Simulation summary

Task: estimate the PBEsol+DMFT result for orthorhombic Zn₂Ti₄ON (Amm2) (1/1 SL).
Answer: Sommerfeld coefficient γ 19.304 mJ/(mol K²)

Task: estimate the r2SCAN meta-GGA result for monoclinic MgLaSi (C2/m).
Answer: energy above hull (E_hull) 66 meV atom⁻¹, cohesive energy (E_coh) 3.97 eV/atom, DOS(EF) 0.39 per eV per atom, γ_bare 2.76 mJ/(mol K²) and ρ 4.27 g/cm3

When Li3AlF6 (Pna21) is measured, the heat capacity is 48.4 cal/(mol K) (298 K).
Q: What does r2SCAN meta-GGA give for orthorhombic lithium hexafluoroaluminate (Li3AlF6) (Pna2₁)?
A: The heat capacity Cv at 50 K is 19 J/(mol K), the heat capacity Cv at 100 K is 69 J/(mol K), the heat capacity Cv at 200 K is 153 J/(mol K), the heat capacity Cv at 298 K is 194 J/(mol K), the heat capacity Cv at 600 K is 233 J/(mol K) and the heat capacity Cv at 1000 K is 243 J/(mol K).

Q: What does PBEsol+DMFT give for tetragonal Ni₅SiS₂ (I4/mmm)?
A: The Sommerfeld coefficient γ is 12.744 mJ/(mol K²).

Task: estimate the harmonic phonons (r2SCAN+U, with PBEsol+U's Born charges) result for perovskite VMnO₃ (Pnma).
Answer: upper limit over lower limit of the lowest-frequency gap in the r2SCAN+U phonon spectrum (set to 1 without a gap) 1.1, zero-point vibrational energy (ZPVE) calculated with r2SCAN+U 64.1 meV atom⁻¹, r2SCAN+U vibrational entropy S_vib at 298 K 94.5 J/(mol K) and r2SCAN+U harmonic constant-volume heat capacity at 298 K 97.5 J/(mol K)

Q: What does r2SCAN+U+rVV10 give for Li2AgMnBr6 (P1)?
A: The energy above hull (E_hull) is 34 meV atom⁻¹, the DOS(EF) is 0.19 per eV per atom, the γ_bare is 4.5 mJ/(mol K²) and the ρ is 4.50 g/cm3.

Q: What does r2SCAN meta-GGA give for KAl(CO3)2 (R-3)?
A: The heat capacity Cv at 50 K is 20 J/(mol K), the heat capacity Cv at 100 K is 60 J/(mol K), the heat capacity Cv at 200 K is 115 J/(mol K), the heat capacity Cv at 298 K is 149 J/(mol K), the heat capacity Cv at 600 K is 203 J/(mol K) and the heat capacity Cv at 1000 K is 229 J/(mol K).

Task: estimate the r2SCAN, quasi-harmonic to first order, at constant pressure, with the electrons' part, if any result for cubic Ga₄Mg₇Ba₂K₂F₂₄ (Fd3̄m).
Answer: Cp(300 K) from r2SCAN 881 J/(mol K)

Task: estimate the r2SCAN meta-GGA result for La3BiCu2O8 (P4mm).
Answer: energy above hull (E_hull) 39 meV atom⁻¹, cohesive energy (E_coh) 5.60 eV/atom, DOS(EF) 0.05 per eV per atom, γ_bare 1.7 mJ/(mol K²), ρ 7.35 g/cm3 and E_form (SOC) -2.382 eV/atom

Q: What does PBEsol+DMFT give for tetragonal V₃NP (I4/mcm) (using the Cr₃NP cell parameters)?
A: The Sommerfeld coefficient γ is 13.405 mJ/(mol K²).

Q: What does r2SCAN meta-GGA give for orthorhombic Zn₂NiY (Cmcm)?
A: The energy above hull (E_hull) is 4 meV atom⁻¹, the cohesive energy (E_coh) is 3.35 eV/atom, the DOS(EF) is 0.49 per eV per atom, the γ_bare is 4.64 mJ/(mol K²) and the ρ is 6.90 g/cm3.

Task: estimate the PBEsol+DMFT result for tetragonal AgCoCaSi₂ (I4̄m2).
Answer: Sommerfeld coefficient γ 16.160 mJ/(mol K²)

Task: estimate the PBEsol+DMFT result for trigonal Ga₂AuPdZr₂ (P3m1) (P3m1 configuration, 50% heteroatomic pairs).
Answer: Sommerfeld coefficient γ 7.944 mJ/(mol K²)

Q: What does PBEsol+DMFT give for tetragonal ZnRuY₂C (P4/mmm) ((100)-plane biaxial strain: -1%)?
A: The Sommerfeld coefficient γ is 3.180 mJ/(mol K²).

Task: estimate the r2SCAN meta-GGA result for orthorhombic Fe₄Ti₃P₄ (Immm).
Answer: energy above hull (E_hull) 80 meV atom⁻¹, cohesive energy (E_coh) 5.03 eV/atom, DOS(EF) 0.57 per eV per atom, γ_bare 14.7 mJ/(mol K²) and ρ 6.09 g/cm3

Experiment gives IrO2 (P42/mnm) a linear thermal expansion coefficient of 1.7 10⁻⁶/K (along c, 300 K) and a heat capacity of 57.3 J/(mol K) (298 K). Experiment gives IrO2 (tetragonal, P42/mnm) a standard entropy of 51 J/(mol K) (298 K).
Q: What does PET-OMAD-S (machine-learned potential) give for pyrite-type iridium oxide (IrO2)?
A: The lowest zone-centre optic mode frequency (negative when imaginary) is 191.8 cm⁻¹, the αV/3 (300 K) is 4.720 ppm/K, the Grüneisen γ(300 K) is 1.478, the Cp(300 K) is 52.14 J/(mol K) and the entropy at 298.15 K is 44.76 J/(mol K).